Compound; Symmetry; Functional; Result
NiO; R-3m, no. 166; PET-OMat-S (machine-learned potential); unit-cell volume (hexagonal axes, 6 atoms) 56.57 Å³
ZrV3O9; Cc, no. 9; r2SCAN+U; conventional cell volume (Z = 4) 719.7 Å³
Y3GeN3O2; Fmm2, no. 42; r2SCAN meta-GGA; "unit cell volume 906.8 Å³; number of atoms in the cell 72"
AlOBr; Pmmn; r2SCAN meta-GGA; "conventional cell volume 102.2 Å³; number of atoms in the cell 6; volume per atom 17.03 Å³"